Simulation summary

- orthorhombic BaNi2P4: r²SCAN, Reuss's bound at 300 K Reuss bulk modulus at 300 K by r2SCAN 102.2 GPa
- monoclinic KLiMoO4 (lithium potassium molybdate) (Cc): r²SCAN calculated least direct gap 5.00 eV
- rhombohedral KBe2(BO3)F2 (KBBF) (R32): at 0 K, r²SCAN largest clamped Pockels coefficient r 0.53 pm/V, largest clamped n³r over the permittivity along the field 0.34 pm/V, clamped n³r in the best direction 1.7 pm/V
- triclinic Sn2P2S6 (tin thiohypodiphosphate) (P-1): r²SCAN+rVV10 density 3.37 g/cm³, energy above competing phases 11 meV/atom, cohesive energy 3.67 eV/atom; vs measured: Sn2P2S6 (monoclinic, Pc): density = 3.574 g/cm³ (single crystal, calculated from X-ray cell)